compound	symmetry	functional	result
NiOSrTe	#63	GGA-PBEsol	unit cell volume 330.1 Å³; number of formula units Z 4
MnP4Ru	#10	HSE	unit-cell volume 82.44 Å³; number of atoms in the cell 6
CY3	#166	r²SCAN	unit cell volume (hexagonal axes) 309.1 Å³; number of atoms in the cell 12
BaSn2VCl8	P-1	r²SCAN+U+rVV10	volume of the unit cell 315.1 Å³; number of atoms in the cell 12
C11H14ClNO2	#4	r²SCAN+rVV10	unit-cell volume (Z = 2) 532.4 Å³; volume per atom 9.180 Å³
Ba2YF7	C2/c	r²SCAN	unit-cell volume (40 atoms) 604.8 Å³; volume per atom 15.12 Å³
As3Ga5P2	#160	PET-OMat-S (machine-learned potential)	cell volume (hexagonal axes) 678.2 Å³; number of atoms in the cell 30; volume per atom 22.61 Å³
C11b PdZr2	-	EAM (force field)	cell volume (6 atoms) 126.0 Å³
CaRhIrGa2	I-4m2	r²SCAN	cell volume (10 atoms) 181.3 Å³
Ni2Cr3CGe3	P63/mcm	GGA-PBE	unit cell volume (Z = 2) 212.9 Å³; volume per atom 11.83 Å³
GaO6Y3	#146	GGA-PBEsol	cell volume V (hexagonal axes, Z = 3) 388.3 Å³; volume per atom 12.94 Å³
HfMgNi4	#216	LDA	unit cell volume (24 atoms) 298.2 Å³
Cu4MoNi3	#115	PET-OMat-S (machine-learned potential)	unit cell volume 95.42 Å³; number of formula units Z 1
BCoMg	#129	LDA	unit-cell volume 67.95 Å³; number of formula units Z 2
F8NaScSn2	#2	r²SCAN+rVV10	volume of the unit cell 191.9 Å³; number of formula units Z 1
Mn2SnS4	Pnma	r²SCAN	cell volume V (28 atoms) 602.0 Å³
F2NNb	#14	r²SCAN+rVV10	unit cell volume (16 atoms) 206.9 Å³
tetradymite-type Sb2SeTe2	-	CHGNet 0.3.0+D3(BJ) (machine-learned potential)	volume of the conventional unit cell (hexagonal axes, Z = 3) 446.2 Å³
CsNaSe	#129	GGA-PBEsol	unit cell volume (Z = 2) 195.6 Å³
CoMn2Ni	#123	r²SCAN	unit cell volume (Z = 1) 47.98 Å³
Sc4V2O9	P-3c1	HSE	cell volume (Z = 2) 333.6 Å³; volume per atom 11.12 Å³
Hf2N4TaZr	#119	RPBE	unit cell volume (16 atoms) 187.4 Å³; volume per atom 11.71 Å³
ScLuO3	P3m1	SevenNet-0 (machine-learned potential)	cell volume V (Z = 1) 60.13 Å³; volume per atom 12.03 Å³
EuHg	Pm-3m	GGA-PBEsol	unit-cell volume (2 atoms) 54.72 Å³